Calculations on PtNi2Sc (space group P4/mmm) with r²SCAN yield a V_zz(Sc) of 1.33 ×10²¹ V/m², an EFG asymmetry (Sc) of 0.00, an absolute value of the nuclear quadrupole coupling constant of scandium of 7.10 MHz, a highest-frequency Sc NQR line of 1.52 MHz, a V_zz(Ni) of -0.83 ×10²¹ V/m² and an EFG asymmetry (Ni) of 0.89.

Calculations on TlCs6Te4 (space group P63mc) with r2SCAN+rVV10 yield an average QTAIM charge of Cs of 0.74 e, an average QTAIM charge of Tl of 0.32 e and an average QTAIM charge of Te of -1.19 e.

With LC-ωPBE, we obtain for CdSb (cadmium monoantimonide) (space group Pbca) (after r2SCAN+rVV10 structural relaxation) a theoretical minimum vertical gap between the valence and conduction bands of 4.70 eV.

Calculations on K2PtI6 (dipotassium hexaiodoplatinate) (space group P4/mnc) with r2SCAN+rVV10 yield a VB1–VB2 splitting of 0.00 eV.